DFT results

When cubic LiSr4B3N6 (Im-3m, cubic) is calculated with PBE, the volume of the conventional unit cell is 418.9 Å³, the number of formula units Z is 2 and the volume per atom is 14.96 Å³.